Computed values

Within r2SCAN+rVV10, C12H8CuN2O4 in C2/c is found to have a theoretical energy band gap of 1.79 eV.
Rh1 S1 Y1 in F-43m was studied in rSCAN, where its enthalpy of formation equals -1.18 eV/atom.
Within r2SCAN with HSE06 band edges, V_O in calcium monoaluminate (CaAl₂O₄) in P2₁/m (site 2e at 0.64 0.25 0.07) (remark: further charges may be stable) is found to have an emission bandwidth at 300 K for hole capture by a center of charge +1 of 0.85 eV.
RbP11 in P21/m was studied in r2SCAN+rVV10, where its average Bader volume per Rb atom equals 28.2 Å3 and its average Bader volume per P atom equals 23.2 Å3.
GaF3 in R-3c was studied in HSE06 hybrid DFT, where its theoretical energy band gap equals 7.75 eV. When it is measured, the band gap is 9.8 eV.
RbLaSiSe4 in P21/m was studied in r2SCAN+rVV10, where its energy above hull (E_hull) equals 0.0 meV/atom, its energy of cohesion equals 4.47 eV/atom and its D_calc equals 4.55 g/cc.
Within r2SCAN meta-GGA, In3 Ti7 Zn2 in Fmmm is found to have a volume of 17.8 A^3/atom.
Within HSE06 hybrid DFT, BaAg2BiF8 in Pmn21 is found to have a theoretical band gap in one spin channel of 4.91 eV.
Within r2SCAN+rVV10, C₁₀H₁₆N₁₀S₂Zn in C2/c is found to have an EFG Vzz (Zn) of 2.85 ×10²¹ V/m², an electric field gradient asymmetry η at the zinc nucleus of 0.29, a magnitude of CQ(Zn) of 8.41 MHz, a highest zero-field quadrupole resonance frequency of the Zn nuclei of 2.48 MHz, an EFG Vzz (S) of 20.2 ×10²¹ V/m² and an electric field gradient asymmetry η at the sulfur nucleus of 0.04.
Holes in the valence band of tetradymite Bi₂Te₂S was studied in HSE06 + spin-orbit coupling, where its 300 K Seebeck coefficient when doped to 1e+18 carriers per cubic centimeter equals 399 μV K⁻¹, its 300 K Seebeck coefficient when doped to 1e+19 carriers per cubic centimeter equals 244 μV K⁻¹, its 300 K Seebeck coefficient when doped to 1e+20 carriers per cubic centimeter equals 107 μV K⁻¹ and its 300 K Seebeck coefficient when doped to 1e+21 carriers per cubic centimeter equals 34 μV K⁻¹.
HfZrBi4 in I422 was studied in r2SCAN+rVV10, where its C11 equals 154 GPa, its C12 equals 41.6 GPa, its C13 equals 59.3 GPa, its C33 equals 123 GPa, its C44 equals 32.4 GPa and its C66 equals 47.4 GPa.
NH4Zn(NH3)PO4 in P21/c was studied in r2SCAN+rVV10 shifted to the HSE06 gap, where its lowest photon energy with direct absorption coefficient α_dir ≥ 1 μm⁻¹ equals 6.79 eV, its theoretical optical absorption onset relative to Eg equals 0.61 eV, its lowest photon energy with direct absorption coefficient α_dir ≥ 10 μm⁻¹ equals 7.71 eV, its direct optical absorption coefficient α at λ = 589 nm equals 0.00 per μm and its ideal solar cell efficiency for a 0.5 μm thick absorber with direct absorption only equals 0.0 %.
La6As2TeS3 in C2/m was studied in r2SCAN+rVV10, where its number of electrons in occupied 5d states per La atom equals 2.0, its number of electrons in occupied 4f states per La atom equals 0.2, its barycentre of the filled part of the La 4f band referenced to the Fermi energy equals -2.36 eV, its number of electrons in occupied 4s states per As atom equals 1.5, its barycentre of the filled part of the As 4s band referenced to the Fermi energy equals -10.56 eV and its number of electrons in occupied 4p states per As atom equals 3.7.
Ca6 N2 Sn3 Sr1 in Cmmm was studied in HSE06 hybrid DFT, where its theoretical electronic band gap Eg with SOC included equals 0.00 eV.
ordered BaIn₁.₅Ga₀.₅Al₂ in P-4m2 was studied in r2SCAN meta-GGA, where its unscreened free-carrier plasma energy ħω_p equals 3.61 eV, its minimum unscreened plasma energy over polarizations equals 2.03 eV, its energy of the lowest plasmon mode equals 11.32 eV, its percentage of solar radiation absorbed by an opaque slab equals 39 %, its VLT (10 nm film) equals 15 % and its hyperbolic window width equals 0.00 eV.
Within r2SCAN meta-GGA, pyrite-type palladium diselenide (at 300 K) is found to have a heat-carrier mean free path (median) of 7.0 nm, a median group velocity of heat-carrying phonons of 1.8 km s⁻¹ and a median heat-carrier lifetime of 4.0 ps.
Hf1 Pt4 Sb4 Ti2 in I-42m (at 600 K) was studied in r2SCAN meta-GGA, where its lattice thermal conductivity equals 4.7 W m⁻¹ K⁻¹, its isotope-pure lattice thermal conductivity (LTC) equals 4.7 W m⁻¹ K⁻¹, its lattice thermal conductivity at a crystallite size of 100 nm equals 2.8 W m⁻¹ K⁻¹, its lattice thermal diffusivity equals 2.5 mm²/s, its isochoric volumetric heat capacity equals 1.87 MJ/(m³ K) and its Cv-weighted anharmonic phonon linewidth as % of frequency equals 1.1.
Within rVV10, Br2 Dy1 H1 in P6₃/mmc is found to have a maximum site-projected spin moment of 4.781 μ_B.
Within r2SCAN meta-GGA, Zr2Ni2Pd in P4/mbm is found to have a L* of 77, a redness (a*) of 5, a CIELAB yellow-blue coordinate b* of 1 and a chroma C* of 5.
Within r2SCAN meta-GGA, Ta4Nb2C5 in C2/m is found to have a volume of 12.0 A^3/atom.
Cu3 Sb4 Tb3 in I-43d was studied in r2SCAN meta-GGA, where its m*_DOS (electrons) equals 0.40 m_0, its Nc at 300 K equals 6.4e+18 per cm³, its energy distance from the lowest conduction band to the next equals 0.00 eV, its effective mass (holes) equals 0.89 m_0, its density of states effective mass of holes equals 4.0 m_0 and its Nv at 300 K equals 2e+20 per cm³.
Within r2SCAN meta-GGA, Ge2 O12 Y5 in C2/m is found to have a N(EF) of 0.44 per eV per atom.
B2 Pd7 Sr3 in R-3m was studied in r2SCAN meta-GGA, where its bulk modulus B0 equals 99 GPa.
Within r2SCAN meta-GGA, post-perovskite MgGeO3 in Cmcm is found to have a C11 of 509 GPa, a C12 of 48.6 GPa, a C13 of 66.3 GPa, a C22 of 360 GPa, a C23 of 103 GPa and a C33 of 407 GPa.